First-principles data

MgNiAsH [P-6m2] was studied in r²SCAN, where its total magnetic moment equals 0.00 μB/formula unit.

Within rev-vdW-DF2, half-Heusler GdPdBi (remark: in its own antiferromagnetic order) is found to have a magnetic moment of 0.00 μB per formula unit.